{"formula": "C4H8N6", "sg": "P2_1/c", "xc": "r2SCAN+rVV10", "m_e* [m_0]": 4.10}
{"formula": "LaYAl2", "sg": "Fm-3m", "case": "nickel substitutional on aluminum, 1/16 substitution", "xc": "HSE", "DOS near E_F (about ±0.4 eV) [states/eV per atom]": 0.400}
{"formula": "Li2Ba2ZrS5", "sg": "C2/m", "case": "(001) plane strained biaxially by +0.5%", "xc": "DFT-LDA", "calculated E_gap [eV]": 0.9}
{"formula": "hafnium orthosilicate", "sg": "I4_1/amd", "case": "ruthenium substitutional on hafnium, 1/8 substitution", "xc": "r2SCAN+rVV10", "net μ_spin per cell [μB]": 4, "highest spin magnetic moment among all atomic sites [μB]": 2.605}
{"formula": "CuAl3As2Se2", "sg": "P-4m2", "case": "300 K", "xc": "r²SCAN", "force from third-order IFCs as % of that from second-order IFCs at classical thermal displacements": 18, "percent 4-phonon contribution to τ⁻¹ of heat-carrying phonons": 17, "wave-like tunneling share of κ_L in percent": 1}
{"formula": "Hf3CN2", "sg": "P-3m1", "xc": "r²SCAN", "small-sphere absorption in water over the 400–700 nm range [μm²/μm³]": 47, "small-sphere absorption in water over the 700–1350 nm range [μm²/μm³]": 1.3}
{"formula": "Y3Ag2Au", "sg": "P4/mmm", "xc": "r²SCAN", "remark": "metallic, and in good metals electrons carry most of the heat", "Pugh ratio (K/G)": 2.51, "longitudinal elastic wave velocity (v_l) [km/s]": 3.90, "speed of sound (transverse waves) [km/s]": 1.99, "mean sound speed [km/s]": 2.23, "T_D [K]": 232, "κ_L,min [W/(m·K)]": 0.53}
{"formula": "ordered LaZr0.5Ti0.5Ir", "sg": "Ibam", "xc": "r²SCAN", "small-sphere absorption in water over the 400–700 nm range [μm²/μm³]": 14, "small-sphere absorption in water over the 700–1350 nm range [μm²/μm³]": 6.2}